First-principles data

1. cesium manganese chromium fluoride (Cs2MnCr3F12) [R-3m, #166]: r2SCAN+U closest Cr–F contact distance 1.92 Å, closest Mn–F contact distance 2.11 Å, closest Cs–F contact distance 3.16 Å
2. Tl2BaThI8 [P2/m]: r2SCAN+rVV10 closest Th–I contact distance 3.03 Å, closest Tl–I contact distance 3.30 Å, closest Ba–I contact distance 3.35 Å
3. C17H17ClN2O3 [P-1, #2]: r2SCAN+rVV10 closest H–N contact distance 1.01 Å, closest C–H contact distance 1.08 Å, closest C–N contact distance 1.16 Å, closest C–O contact distance 1.22 Å, nearest-neighbour C–C distance 1.34 Å, closest C–Cl contact distance 1.81 Å
4. Li2SrPbBr6 [R3]: r2SCAN+rVV10 closest Li–Br contact distance 2.65 Å, closest Pb–Br contact distance 3.03 Å, closest Sr–Br contact distance 3.03 Å
5. ScHf3 [Imm2]: r2SCAN closest Sc–Hf contact distance 3.12 Å, nearest-neighbour Hf–Hf distance 3.13 Å
6. LN-type ZnSnO3: r2SCAN closest Zn–O contact distance 1.99 Å, closest Sn–O contact distance 2.04 Å
7. Ti-Co-Bi compound Ti4CoBi2 [I4/mcm, #140]: r2SCAN nearest-neighbour Co–Co distance 2.43 Å, closest Ti–Co contact distance 2.52 Å, closest Ti–Bi contact distance 2.93 Å
8. rubidium thallium tantalum iodide (RbTl2TaI8) [P2/m, #10]: r2SCAN+rVV10 closest Ta–I contact distance 2.73 Å, closest Tl–I contact distance 3.24 Å, closest Rb–I contact distance 3.70 Å
9. CuAuZn4 [C2/m]: r2SCAN closest Cu–Zn contact distance 2.52 Å, closest Au–Zn contact distance 2.63 Å
10. europium tin sulfide (EuSnS2) [P21/c, #14]: r2SCAN+rVV10 closest Sn–S contact distance 2.59 Å, closest Eu–S contact distance 2.94 Å
11. ThIBr3 [C2/m, #12]: r2SCAN+rVV10 closest Th–Br contact distance 2.72 Å, closest Th–I contact distance 3.14 Å
12. Ca2RhCuN [P4/mmm]: r2SCAN closest Rh–N contact distance 1.89 Å, closest Ca–N contact distance 2.48 Å, closest Ca–Cu contact distance 3.11 Å
13. (PCl6)(P5N4Cl12) [P21/m, #11]: r2SCAN+rVV10 closest P–N contact distance 1.53 Å, closest P–Cl contact distance 1.98 Å
14. tantalum niobium antimonide (TaNb12Sb3) [Pmmm, #47]: r2SCAN nearest-neighbour Nb–Nb distance 2.55 Å, closest Ta–Nb contact distance 2.92 Å, closest Nb–Sb contact distance 2.95 Å
15. Li2YbGeO2S2 [C2, #5]: r2SCAN closest Ge–O contact distance 1.77 Å, closest Li–O contact distance 1.95 Å, closest Ge–S contact distance 2.22 Å, closest Yb–O contact distance 2.32 Å
16. La2Ni3RhP4 [P-4m2]: r2SCAN closest Ni–P contact distance 2.29 Å, closest Rh–P contact distance 2.42 Å, closest La–P contact distance 3.06 Å
17. C7H9N [C2/c, #15]: r2SCAN+rVV10 closest C–H contact distance 1.09 Å, closest C–N contact distance 1.33 Å, nearest-neighbour C–C distance 1.39 Å
18. C17H17ClN2O2 [Pc, #7]: r2SCAN+rVV10 closest H–O contact distance 1.02 Å, closest C–H contact distance 1.08 Å, closest C–N contact distance 1.29 Å, closest C–O contact distance 1.34 Å, nearest-neighbour C–C distance 1.38 Å, closest O–N contact distance 1.39 Å
19. rubidium lithium niobium fluoride (RbLiNbF6) [P-31c, #163]: r2SCAN closest Nb–F contact distance 1.99 Å, closest Li–F contact distance 2.02 Å, closest Rb–F contact distance 2.81 Å
20. Sr2Pd4Sb3As [P-4m2]: r2SCAN closest Pd–As contact distance 2.64 Å, closest Pd–Sb contact distance 2.64 Å, closest Sr–Sb contact distance 3.50 Å
21. Ba-Ca-Ag-Sn compound BaCa2Ag2Sn2 [R-3m, #166]: r2SCAN closest Ag–Sn contact distance 2.87 Å, closest Ca–Sn contact distance 3.16 Å, closest Ba–Ag contact distance 3.76 Å
22. radium lead oxide (RaPb3O4) [P-62c, #190]: r2SCAN closest Pb–O contact distance 2.19 Å, closest Ra–O contact distance 2.93 Å
23. hafnium titanium platinum nitride (HfTi2PtN) [P4/mmm, #123]: r2SCAN closest Ti–N contact distance 2.05 Å, closest Hf–N contact distance 2.18 Å, closest Hf–Pt contact distance 2.89 Å
24. Sc2RhIrIn4 [Amm2]: r2SCAN closest Sc–Ir contact distance 2.69 Å, closest Sc–Rh contact distance 2.70 Å, closest Rh–In contact distance 2.75 Å, closest Ir–In contact distance 2.76 Å